{"compound": "BaAg2VSeS3", "space_group": "P1, #1", "method": "DFT (r2SCAN)", "4d-projected local density of states at the Fermi level per eV per silver atom": 0.026, "5d-projected local density of states at the Fermi level per eV per barium atom": 0.021, "3d-projected local density of states at the Fermi level per eV per vanadium atom": 0.39, "4p-projected local density of states at the Fermi level per eV per selenium atom": 0.066, "3p-projected local density of states at the Fermi level per eV per sulfur atom": 0.061}
{"compound": "Cu2Se", "space_group": "P42_12, #90", "method": "DFT (r2SCAN)", "3d-projected local density of states at the Fermi level per eV per copper atom": 0.009, "4p-projected local density of states at the Fermi level per eV per selenium atom": 0.013}
{"compound": "Sc4HfAg3", "space_group": "P4/mmm", "method": "DFT (r2SCAN)", "3d-projected local density of states at the Fermi level per eV per scandium atom": 1.00, "5d-projected local density of states at the Fermi level per eV per hafnium atom": 1.23, "4d-projected local density of states at the Fermi level per eV per silver atom": 0.057}
{"compound": "TiFeAl2", "space_group": "F-43m", "method": "DFT (r2SCAN)", "3d-projected local density of states at the Fermi level per eV per titanium atom": 0.17, "3d-projected local density of states at the Fermi level per eV per iron atom": 0.24, "3p-projected local density of states at the Fermi level per eV per aluminum atom": 0.063}
{"compound": "Sc2HfAu3", "space_group": "Cmmm, #65", "method": "DFT (r2SCAN)", "3d-projected local density of states at the Fermi level per eV per scandium atom": 0.98, "5d-projected local density of states at the Fermi level per eV per hafnium atom": 1.39, "5d-projected local density of states at the Fermi level per eV per gold atom": 0.12}
{"compound": "Ba3Ge4Si2", "space_group": "C2/m", "method": "DFT (r2SCAN)", "5d-projected local density of states at the Fermi level per eV per barium atom": 0.38, "4s-projected local density of states at the Fermi level per eV per germanium atom": 0.014, "4p-projected local density of states at the Fermi level per eV per germanium atom": 0.30, "3p-projected local density of states at the Fermi level per eV per silicon atom": 0.31}
{"compound": "Ni4GeB", "space_group": "C2/c", "method": "DFT (r2SCAN)", "3d-projected local density of states at the Fermi level per eV per nickel atom": 0.59, "4s-projected local density of states at the Fermi level per eV per germanium atom": 0.065, "4p-projected local density of states at the Fermi level per eV per germanium atom": 0.28, "2p-projected local density of states at the Fermi level per eV per boron atom": 0.24}
{"compound": "K4AgPu3Se8", "space_group": "R-3m, #166", "method": "r2SCAN+rVV10", "4d-projected local density of states at the Fermi level per eV per silver atom": 0.23, "6d-projected local density of states at the Fermi level per eV per plutonium atom": 0.038, "5f-projected local density of states at the Fermi level per eV per plutonium atom": 3.02, "4p-projected local density of states at the Fermi level per eV per selenium atom": 0.15}
{"compound": "La6CSe5", "space_group": "C2/m", "method": "r2SCAN+rVV10", "5d-projected local density of states at the Fermi level per eV per lanthanum atom": 0.69, "4f-projected local density of states at the Fermi level per eV per lanthanum atom": 0.12, "2p-projected local density of states at the Fermi level per eV per carbon atom": 0.073, "4p-projected local density of states at the Fermi level per eV per selenium atom": 0.058}
{"compound": "ordered La2In0.75Ga0.25", "space_group": "Cmc2_1, #36", "method": "DFT (r2SCAN)", "5d-projected local density of states at the Fermi level per eV per lanthanum atom": 1.09, "4f-projected local density of states at the Fermi level per eV per lanthanum atom": 0.12, "5s-projected local density of states at the Fermi level per eV per indium atom": 0.036, "5p-projected local density of states at the Fermi level per eV per indium atom": 0.34, "4s-projected local density of states at the Fermi level per eV per gallium atom": 0.035, "4p-projected local density of states at the Fermi level per eV per gallium atom": 0.32}
{"compound": "Ba2Ag7In12", "space_group": "P-6, #174", "method": "DFT (r2SCAN)", "5d-projected local density of states at the Fermi level per eV per barium atom": 0.44, "4d-projected local density of states at the Fermi level per eV per silver atom": 0.056, "5s-projected local density of states at the Fermi level per eV per indium atom": 0.11, "5p-projected local density of states at the Fermi level per eV per indium atom": 0.36}
{"compound": "Ag5SF2", "space_group": "Cm, #8", "method": "DFT (r2SCAN)", "4d-projected local density of states at the Fermi level per eV per silver atom": 0.044, "3p-projected local density of states at the Fermi level per eV per sulfur atom": 0.46, "2p-projected local density of states at the Fermi level per eV per fluorine atom": 0.026}